Calculations on VSbO4 (vanadium antimonate) [#11] with r²SCAN+D4 yield a cell volume V of 186.6 Å³ and a number of formula units Z of 2.
With r2SCAN, we obtain for cubic potassium cadmium fluoride [#221] a volume of the conventional unit cell of 84.35 Å³ and a number of atoms in the cell of 5.
Calculations on Ta5NbS8 [#6] with r2SCAN yield a unit cell volume of 269.8 Å³ and a number of atoms in the cell of 14.
Calculations on BaCuFeF6 [#166] with r²SCAN+U yield a volume of the unit cell (hexagonal axes) of 877.0 Å³ and a number of formula units Z of 6.
With LDA, we obtain for zinc-blende indium phosphide a volume of the conventional unit cell (Z = 4) of 197.4 Å³.
Calculations on BaCu4O5 [#12] with r2SCAN yield a conventional cell volume of 1030 Å³ and a number of atoms in the cell of 80.
With RPBE, we obtain for Cs2CO3 (cesium carbonate) [#14] a volume of the conventional unit cell of 599.5 Å³ and a number of formula units Z of 4.
Calculations on Li6Ni2Tl3 [#166] with PBE yield a cell volume (hexagonal axes) of 538.2 Å³, a number of formula units Z of 3 and a volume per atom of 16.31 Å³.
Calculations on DyFe6Sn6 [#63] with r2SCAN yield a volume of the unit cell of 907.9 Å³ and a number of formula units Z of 4.
With revPBE, we obtain for HgCl (mercurous chloride) [#139] (remark: it relaxed far from the starting structure) a unit-cell volume of 346.3 Å³ and a number of atoms in the cell of 8.
With r2SCAN, we obtain for Co3Ni4Ga5 [#164] a cell volume of 141.8 Å³ and a number of formula units Z of 1.
With PET-OMAD-S (machine-learned potential), we obtain for Zr2ZnIn [Pmmm] a conventional cell volume of 78.14 Å³, a number of formula units Z of 1 and a volume per atom of 19.53 Å³.